Calculated properties

[AM05] DyCuGe (space group P63mc): cell volume (Z = 2) = 108.5 Å³